Computed values

Crystal  Symmetry  Case  Method  Remark  Result
Cr₄AlPdS₈  I4̄m2, tetragonal  -  r2SCAN and PBEsol+U  signs depend on the cell's orientation  d15 -4.1 pC/N; d31 1.9 pC/N
β-NaFeO2-type lithium gallium diselenide  -  at T = 300 K  r2SCAN  -  lattice contribution to the thermal conductivity 7.7 W/mK; lattice thermal conductivity κ_pure of isotopically pure material 7.9 W/mK; lattice thermal conductivity including grain-boundary scattering (100 nm grains) 3.7 W/mK; thermal diffusivity of the lattice 4.8 mm²/s; volumetric heat capacity at constant volume 1.61 MJ/(m³ K); heat-capacity-weighted anharmonic phonon linewidth as a percentage of frequency 1.0
tavorite-type iron(III) sulfate fluoride (001)  C2/c, monoclinic  a half-occupied layer of Fe termination above O  r2SCAN+U  -  local moment on the iron atoms nearest the surface 3.87 μB
PuYK₂S₄  P2/m, monoclinic  -  r2SCAN+rVV10  -  local magnetic moment on Pu 4.72 μB